{"formula": "Sc-Hf-Ir-Ga compound ScHfIrGa", "sg": "P4mm", "xc": "r²SCAN", "distance to the convex hull [meV/atom]": 101, "cohesive energy per atom [eV per atom]": 5.87, "density of states at the Fermi energy [per eV per atom]": 0.48, "unrenormalized Sommerfeld coefficient γ_0 [mJ/(mol K²)]": 4.48, "density [g/cc]": 11.33, "ΔH_f (incl. SOC) [eV per atom]": -0.774}
{"formula": "V3RhC", "sg": "C2/m", "xc": "r²SCAN", "distance to the convex hull [meV/atom]": 113, "cohesive energy per atom [eV per atom]": 5.82, "density of states at the Fermi energy [per eV per atom]": 0.83, "unrenormalized Sommerfeld coefficient γ_0 [mJ/(mol K²)]": 9.75, "density [g/cc]": 7.38}
{"formula": "Pd-Zn-In compound Pd2ZnIn", "sg": "P4/mmm", "xc": "r²SCAN", "distance to the convex hull [meV/atom]": 42, "cohesive energy per atom [eV per atom]": 3.56, "density of states at the Fermi energy [per eV per atom]": 0.36, "unrenormalized Sommerfeld coefficient γ_0 [mJ/(mol K²)]": 3.40, "density [g/cc]": 10.34}
{"formula": "Sc2Co3Ge (scandium cobalt germanide)", "sg": "P6_3/mmc", "xc": "r²SCAN", "distance to the convex hull [meV/atom]": 15, "cohesive energy per atom [eV per atom]": 4.82, "density of states at the Fermi energy [per eV per atom]": 0.51, "unrenormalized Sommerfeld coefficient γ_0 [mJ/(mol K²)]": 7.20, "density [g/cc]": 6.51}
{"formula": "Nb4CrSi3 (niobium chromium silicide)", "sg": "I4/mcm", "xc": "r²SCAN", "distance to the convex hull [meV/atom]": 0.0, "cohesive energy per atom [eV per atom]": 6.04, "density of states at the Fermi energy [per eV per atom]": 0.40, "unrenormalized Sommerfeld coefficient γ_0 [mJ/(mol K²)]": 7.60, "density [g/cc]": 6.89}
{"formula": "Co-Ni compound Co5Ni", "sg": "Cmmm", "xc": "r²SCAN", "distance to the convex hull [meV/atom]": 20, "cohesive energy per atom [eV per atom]": 4.71, "density of states at the Fermi energy [per eV per atom]": 0.83, "unrenormalized Sommerfeld coefficient γ_0 [mJ/(mol K²)]": 11.70, "density [g/cc]": 9.09}
{"formula": "V-Mn-Ru compound VMnRu2", "sg": "Fm-3m", "xc": "r²SCAN", "distance to the convex hull [meV/atom]": 0.0, "cohesive energy per atom [eV per atom]": 5.41, "density of states at the Fermi energy [per eV per atom]": 0.62, "unrenormalized Sommerfeld coefficient γ_0 [mJ/(mol K²)]": 5.80, "density [g/cc]": 9.53}
{"formula": "Sc4AlC2Sb", "sg": "P-6m2", "xc": "r²SCAN", "distance to the convex hull [meV/atom]": 104, "cohesive energy per atom [eV per atom]": 5.38, "density of states at the Fermi energy [per eV per atom]": 0.27, "unrenormalized Sommerfeld coefficient γ_0 [mJ/(mol K²)]": 5.12, "density [g/cc]": 4.10, "ΔH_f (incl. SOC) [eV per atom]": -0.697}
{"formula": "Sc-Sn compound Sc5Sn3", "sg": "P6_3/mcm", "xc": "r²SCAN", "distance to the convex hull [meV/atom]": 0.0, "cohesive energy per atom [eV per atom]": 4.49, "density of states at the Fermi energy [per eV per atom]": 0.62, "unrenormalized Sommerfeld coefficient γ_0 [mJ/(mol K²)]": 11.76, "density [g/cc]": 5.15, "ΔH_f (incl. SOC) [eV per atom]": -0.754}
{"formula": "Sr-Pt-Cu-In compound Sr2PtCuIn4", "sg": "Amm2", "xc": "r²SCAN", "distance to the convex hull [meV/atom]": 44, "cohesive energy per atom [eV per atom]": 3.43, "density of states at the Fermi energy [per eV per atom]": 0.40, "unrenormalized Sommerfeld coefficient γ_0 [mJ/(mol K²)]": 7.52, "density [g/cc]": 7.55, "ΔH_f (incl. SOC) [eV per atom]": -0.583}
{"formula": "Ba-Au compound Ba4Au", "sg": "I4_1/amd", "xc": "r²SCAN", "distance to the convex hull [meV/atom]": 19, "cohesive energy per atom [eV per atom]": 2.64, "density of states at the Fermi energy [per eV per atom]": 1.14, "unrenormalized Sommerfeld coefficient γ_0 [mJ/(mol K²)]": 13.45, "density [g/cc]": 4.63, "ΔH_f (incl. SOC) [eV per atom]": -0.334}
{"formula": "Ca-Mg-Rh compound Ca3Mg9Rh2", "sg": "Immm", "xc": "r²SCAN", "distance to the convex hull [meV/atom]": 114, "cohesive energy per atom [eV per atom]": 2.47, "density of states at the Fermi energy [per eV per atom]": 0.53, "unrenormalized Sommerfeld coefficient γ_0 [mJ/(mol K²)]": 17.4, "density [g/cc]": 2.74}
{"formula": "V4Rh3Pt", "sg": "Pmma", "xc": "r²SCAN", "distance to the convex hull [meV/atom]": 38, "cohesive energy per atom [eV per atom]": 5.55, "density of states at the Fermi energy [per eV per atom]": 0.92, "unrenormalized Sommerfeld coefficient γ_0 [mJ/(mol K²)]": 17.28, "density [g/cc]": 10.68, "ΔH_f (incl. SOC) [eV per atom]": -0.463}
{"formula": "V-Mn-Ga compound V5Mn6Ga", "sg": "Immm", "xc": "r²SCAN", "distance to the convex hull [meV/atom]": 0.0, "cohesive energy per atom [eV per atom]": 4.05, "density of states at the Fermi energy [per eV per atom]": 0.48, "unrenormalized Sommerfeld coefficient γ_0 [mJ/(mol K²)]": 13.7, "density [g/cc]": 6.77}
{"formula": "PrNi4B (praseodymium nickel boride)", "sg": "P6/mmm", "xc": "r²SCAN", "distance to the convex hull [meV/atom]": 0.0, "density of states at the Fermi energy [per eV per atom]": 0.38, "unrenormalized Sommerfeld coefficient γ_0 [mJ/(mol K²)]": 5.46, "density [g/cc]": 8.38}
{"formula": "Y-Co-Zn compound YCoZn", "sg": "Amm2", "xc": "r²SCAN", "distance to the convex hull [meV/atom]": 146, "cohesive energy per atom [eV per atom]": 3.59, "density of states at the Fermi energy [per eV per atom]": 0.65, "unrenormalized Sommerfeld coefficient γ_0 [mJ/(mol K²)]": 4.59, "density [g/cc]": 6.53}
{"formula": "Ca2Pt8P (calcium platinum phosphide)", "sg": "Amm2", "xc": "r²SCAN", "distance to the convex hull [meV/atom]": 0.0, "cohesive energy per atom [eV per atom]": 5.61, "density of states at the Fermi energy [per eV per atom]": 0.39, "unrenormalized Sommerfeld coefficient γ_0 [mJ/(mol K²)]": 10.2, "density [g/cc]": 14.02, "ΔH_f (incl. SOC) [eV per atom]": -0.755}
{"formula": "Ta-Ni-Pd compound TaNi3Pd2", "sg": "Cmmm", "xc": "r²SCAN", "distance to the convex hull [meV/atom]": 95, "cohesive energy per atom [eV per atom]": 5.25, "density of states at the Fermi energy [per eV per atom]": 0.52, "unrenormalized Sommerfeld coefficient γ_0 [mJ/(mol K²)]": 7.38, "density [g/cc]": 12.11, "ΔH_f (incl. SOC) [eV per atom]": -0.237}
{"formula": "GaCm3Br3", "sg": "Pm-3m", "xc": "r²SCAN+rVV10", "distance to the convex hull [meV/atom]": 50, "cohesive energy per atom [eV per atom]": 4.16, "density of states at the Fermi energy [per eV per atom]": 0.34, "unrenormalized Sommerfeld coefficient γ_0 [×10⁻⁴ k_B/K per atom]": 0.95, "density [g/cc]": 8.57, "net magnetic moment [μB per formula unit]": 0.00}
{"formula": "Sc-W-Fe compound Sc3WFe8", "sg": "R3m", "xc": "r²SCAN", "distance to the convex hull [meV/atom]": 61, "cohesive energy per atom [eV per atom]": 4.84, "density of states at the Fermi energy [per eV per atom]": 0.55, "unrenormalized Sommerfeld coefficient γ_0 [mJ/(mol K²)]": 15.5, "density [g/cc]": 7.54, "ΔH_f (incl. SOC) [eV per atom]": -0.062}
{"formula": "Sc2Pt4AlSn", "sg": "Amm2", "xc": "r²SCAN", "distance to the convex hull [meV/atom]": 87, "cohesive energy per atom [eV per atom]": 5.78, "density of states at the Fermi energy [per eV per atom]": 0.31, "unrenormalized Sommerfeld coefficient γ_0 [mJ/(mol K²)]": 5.92, "density [g/cc]": 12.02, "ΔH_f (incl. SOC) [eV per atom]": -1.045}
{"formula": "Ba3LaTa2O9 (barium lanthanum tantalum oxide)", "sg": "P-3m1", "xc": "r²SCAN", "distance to the convex hull [meV/atom]": 44, "cohesive energy per atom [eV per atom]": 6.70, "density of states at the Fermi energy [per eV per atom]": 0.26, "unrenormalized Sommerfeld coefficient γ_0 [mJ/(mol K²)]": 9.2, "density [g/cc]": 7.53, "ΔH_f (incl. SOC) [eV per atom]": -3.268}
{"formula": "TbRh3B", "sg": "Pm-3m", "xc": "r²SCAN", "distance to the convex hull [meV/atom]": 0.0, "density of states at the Fermi energy [per eV per atom]": 0.61, "unrenormalized Sommerfeld coefficient γ_0 [mJ/(mol K²)]": 7.15, "density [g/cc]": 10.91, "net magnetic moment excluding 4f moments [μB per formula unit]": 0.53}
{"formula": "MgRh2CuB", "sg": "P4/mmm", "xc": "r²SCAN", "distance to the convex hull [meV/atom]": 93, "cohesive energy per atom [eV per atom]": 4.91, "density of states at the Fermi energy [per eV per atom]": 0.08, "unrenormalized Sommerfeld coefficient γ_0 [mJ/(mol K²)]": 1.00, "density [g/cc]": 7.78}